DFT results

GGA-PBEsol predicts that orthorhombic LaInO3 [Pnma] has a total spin moment of 0.00 μB per formula unit.
r2SCAN+D3(BJ)-ATM gives In9 Mo2 Nb1 [Fmmm] (remark: another spin order may be lower) a total spin moment of 1.83 μB per formula unit.
r²SCAN predicts that Ag3 Cu1 S2 [I41/a] has a total spin moment of 0.00 μB per formula unit.
r2SCAN+U+rVV10 gives F4 Fe1 Tl1 [P-62m] a total spin moment of 0.00 μB per formula unit.
r2SCAN+rVV10 predicts that monoclinic K3YF6 has a total spin moment of 0.00 μB per formula unit.
r²SCAN gives Ca6 O8 V1 [Fm-3m] (remark: the magnetic order is undecided) a total spin moment of 0.00 μB per formula unit.
GGA-PBEsol gives Ge4 Pt1 V2 [R-3m] (remark: doubtful: it relaxed to a cell whose proportions differ from the given one's by over 8%) a total spin moment of 0.31 μB per formula unit.
HISS gives double perovskite Ca2FeOsO6 [P21/c] (remark: doubtful: the run may have ended in a false, metastable or unconverged electronic or spin state) a total spin moment of 6.0 μB per formula unit.
r2SCAN+U predicts that Cu1 F4 Pd1 [Pnc2] has a total spin moment of 0.00 μB per formula unit.
GGA-PBEsol predicts that F6 K2 Re1 [P-3m1] (remark: other calculations of this phase find no net moment) has a total spin moment of 3.00 μB per formula unit.
DFT-LDA predicts that Fe1 Nb2 S5 Te1 [Cm] (remark: another spin order may be lower) has a total spin moment of 2.07 μB per formula unit.
GGA-PBEsol gives Co3 Cr1 Sc2 [C2/m] (remark: another spin order may be lower) a total spin moment of 3.46 μB per formula unit.
r²SCAN predicts that Al3 Ga1 O6 [R3] has a total spin moment of 0.00 μB per formula unit.
HSEsol gives S24 Sc23 Ta1 Te12 [Pmm2] (remark: the magnetic order is undecided) a total spin moment of 2.00 μB per formula unit.
r2SCAN+rVV10 predicts that Al2SnTe [I-42d] has a total spin moment of 0.00 μB per formula unit.
r2SCAN+U gives Ca4Ni4MoO3(PO4)(P2O7)3 [P1] a total spin moment of 1.00 μB per formula unit.
r2SCAN+U gives Fe4 K1 O8 Ru1 [P-31m] a total spin moment of 1.00 μB per formula unit.
r²SCAN gives Li2ZrBr5Cl [Cc] a total spin moment of 0.00 μB per formula unit.
HSE predicts that Ga1 O1 [P21/m] has a total spin moment of 0.00 μB per formula unit.
PBE+U gives Co2 O8 P2 Pd1 [P21/c] (remark: another spin order may be lower) a total spin moment of 8.00 μB per formula unit.
r2SCAN+rVV10 predicts that Be3 Br1 Na4 P3 [P-6m2] has a total spin moment of 0.00 μB per formula unit.
r²SCAN gives PbBiCuFe2Se6 [Cm] a total spin moment of 0.00 μB per formula unit.
r2SCAN+rVV10 gives Rb2O2·2H2O [Immm] a total spin moment of 0.00 μB per formula unit.
r2SCAN+rVV10 gives Be3 Cu2 Te4 [P-4m2] a total spin moment of 0.00 μB per formula unit.
r²SCAN gives Be1 Te1 [P42/mnm] a total spin moment of 0.00 μB per formula unit.
r²SCAN gives Al6 F27 Rb1 Si2 [C2] a total spin moment of 0.00 μB per formula unit.
PBE+D2 gives Fe1 Li1 O4 P1 [Fdd2] (remark: another spin order may be lower) a total spin moment of 4.00 μB per formula unit.
r²SCAN predicts that LiNiPd2 [P2/m] has a total spin moment of 0.00 μB per formula unit.
r²SCAN predicts that Be1 Cd3 S4 [Pmn21] has a total spin moment of 0.00 μB per formula unit.
r²SCAN predicts that Li2 Mo4 N8 Zn3 [P-3m1] has a total spin moment of 0.00 μB per formula unit.
r2SCAN+U+rVV10 predicts that Cr1 F6 Xe1 [P21/c] has a total spin moment of 0.00 μB per formula unit.
GGA-PBEsol predicts that Co1 Mn3 Ni8 [Pmmm] (remark: another spin order may be lower) has a total spin moment of 13.80 μB per formula unit.